DFT results

Within HSE06, monoclinic MoTa2CO2 (#6) (remark: doubtful: it includes the strain energy of another functional's geometry) is found to have an energy of formation of -1.07 eV per atom.

LaNi4Ag (F-43m) was studied in r²SCAN, where its energy of formation equals -0.14 eV per atom.

tetragonal AuRhHf2 (#123) was studied in r2SCAN+SOC, where its energy of formation equals -0.67 eV per atom.

tetragonal Mg4Ca5Sr (#123) was studied in r²SCAN, where its energy of formation equals -0.06 eV per atom.

Within MACE-MPA-0 (machine-learned potential), LuNiIn2 (Cmcm) is found to have an energy of formation of -0.40 eV per atom.

orthorhombic TiW4C5 (#38) was studied in HSE06, where its energy of formation equals -0.14 eV per atom.

Ca3RhAs2 (Pnma) was studied in r²SCAN, where its energy of formation equals -1.12 eV per atom.

trigonal Cu2Ni7 (#164) was studied in r²SCAN, where its energy of formation equals 0.01 eV per atom.

Within r²SCAN, CsB3O5 (P212121) is found to have an energy of formation of -2.59 eV per atom.

Within r2SCAN+U, triclinic Al2FeCa2Si4BO16 (#2) is found to have an energy of formation of -3.06 eV per atom.

Within r²SCAN, GeSi7 (Cmm2) is found to have an energy of formation of 0.12 eV per atom.

Within r²SCAN, monoclinic Nb2La2N3 (#12) is found to have an energy of formation of -1.25 eV per atom.

orthorhombic Al2Zn3 (#70) was studied in r²SCAN, where its energy of formation equals 0.07 eV per atom.

CoP2 (P21/c) was studied in r2SCAN+rVV10, where its energy of formation equals -0.54 eV per atom.

Ba3La3Ti4NbO18 (R3m) was studied in r²SCAN, where its energy of formation equals -3.45 eV per atom.

TaWReSe6 (P1) was studied in HSE06+D3, where its energy of formation equals -0.75 eV per atom.

monoclinic TiP4O12 (#15) was studied in r²SCAN, where its energy of formation equals -2.41 eV per atom.

Within r²SCAN, CdZnSiTe4 (I-4) is found to have an energy of formation of -0.36 eV per atom.

rhombohedral InMnF6 (#166) was studied in optB88-vdW (remark: doubtful: it includes the strain energy of another functional's geometry), where its energy of formation equals -2.33 eV per atom.

tetragonal ZnCdGe2As4 (#82) was studied in HSE06+D3, where its energy of formation equals -0.13 eV per atom.

cubic Cu3BaS3 (#223) was studied in r2SCAN+rVV10, where its energy of formation equals -0.93 eV per atom.

Within r²SCAN, orthorhombic IrNiFe2TaTi3As4 (#17) is found to have an energy of formation of -0.70 eV per atom.

trigonal Ti7PtBa8O24 (#156) (non-spin-polarized) was studied in r²SCAN, where its energy of formation equals -3.20 eV per atom.

Within r²SCAN, monoclinic ZnHgSSe (#8) is found to have an energy of formation of -0.54 eV per atom.

Within r2SCAN+rVV10, triclinic Zn2GaO6N (#2) is found to have an energy of formation of -1.27 eV per atom.

Mn6O11F (P1) was studied in r2SCAN+U, where its energy of formation equals -1.90 eV per atom.

Within r²SCAN, MgAlGeN3 (P21) is found to have an energy of formation of -1.00 eV per atom.

Within r²SCAN, monoclinic Sn2Zn4SeS3Cl8 (#13) is found to have an energy of formation of -1.05 eV per atom.

Sc2GeTe (R-3m) was studied in r2SCAN+rVV10, where its energy of formation equals -1.20 eV per atom.

Ca3Mg2As2S2 (C2/m) was studied in r²SCAN, where its energy of formation equals -1.61 eV per atom.

Within r2SCAN+rVV10, trigonal Sn9CsSe18 (#164) is found to have an energy of formation of -0.48 eV per atom.

tetragonal Ni6GeSb (#123) was studied in r²SCAN, where its energy of formation equals -0.16 eV per atom.